GGA-PBE predicts that La2VTe4 [Pbam] has a site magnetic moment (max.) of 2.45 Bohr magnetons, a saturation magnetisation μ_0M_s of 0.00 T, an absolute value of the spin polarization at EF of 0.0 % and an energy gain of the FM state over the most stable alternative spin configuration of -2 meV per magnetic atom.
GGA-PBEsol gives BeCdSSe [P3m1] (-2.4% biaxial strain in the (0001) plane) a lowest zone-centre optic mode frequency (negative when imaginary) of 70.13 cm-1 and a lattice thermal conductivity κL along c at 300 K of 2.975 W m-1 K-1.
BEEF-vdW gives Li9Sn2Si [P3m1, No. 156] (compare: mixture) an energy of formation ΔEf at the BEEF-vdW level of -0.304 eV atom⁻¹, a Bayesian error estimate for the energy of formation (BEEF-vdW) of 0.084 eV atom⁻¹, an uncertainty in the energy above the competing-phase mixture of 4 meV per atom and a share of ensemble functionals that energetically favor it over the mixture of competing phases of 0.0 %.
DFT-LDA predicts that a sheet of Sn2Ge2P2IBr has an average in-plane Young's modulus of the sheet of 67.79 N/m.
HSE06, on the structure from r2SCAN+rVV10, of the electrons alone, at long wavelengths predicts that MgCdSi2As4 [I-4] has a refractive index n (HSE06) of 3.072 and a HSE06-calculated refractive-index anisotropy Δn of 0.002.
GGA-PBE predicts that Gd2CSe [P63/mmc, No. 194] has a volume of 21.2 Å^3/atom.
r2SCAN+rVV10 predicts that KCu2S2 [P-3m1, No. 164] has an optical transmission window width above the lowest-energy plasmon of 0.22 eV, a width of the photon-energy range with indefinite permittivity of 0.59 eV, a CIELAB chroma of 5, a L* of 37, a redness (a*) of 3 and a b* (yellowness/blueness) of -4.
r2SCAN meta-GGA gives KAuO2 [Pmmm] a crystal density of 6.96 g/cc and an energy relative to competing phases of -113 meV per atom. When it is measured, the density is 7.06 g/cm³ (X-ray powder diffraction).
DFT-LDA predicts that Cs2MgSiCl6 [Fm-3m] has an absorption length at 30.4 nm (TDDFT) of 158.8 nm, an absorption length at 58.4 nm (TDDFT) of 11.1 nm, a reflectance at a wavelength of 30.4 nm from time-dependent density functional theory of 0.37 %, a reflectance at a wavelength of 58.4 nm from time-dependent density functional theory of 13.3 % and an attenuation length at λ = 30.4 nm normalized to its value at λ = 58.4 nm of 14.3.
r2SCAN+U predicts that NaFe2O3 [P21] has a crystal density of 4.79 g/cc.
r2SCAN+rVV10 gives LuZnPSe [P63mc, No. 186] an E_form of -1.28 eV atom⁻¹.
r2SCAN meta-GGA gives a neutral Cu interstitial in Cu [Fm-3m] (27-atom cell, from the pure elements) a defect formation energy of 4.91 eV.